DFT results

When tetragonal Nb₃Mn₂Pd (space group P4/mmm) is calculated with vdW-DF-C09, the unit cell volume is 88.40 Å³ and the number of atoms in the cell is 6. When tetragonal CaPbAl₄Te₈ (space group P422) is calculated with PET-MAD-S 1.6 (machine-learned potential), the volume of the unit cell is 451.8 Å³ and the number of atoms in the cell is 14. When tetragonal Na₂TiN₂ (space group P4₂/mcm) is calculated with HSE06, the volume of the unit cell (Z = 2) is 184.4 Å³ and the volume per atom is 18.44 Å³. We ran LDA on MgCu2-type HfMo₂ and found that its unit cell volume is 412.1 Å³ and its number of atoms in the cell is 24.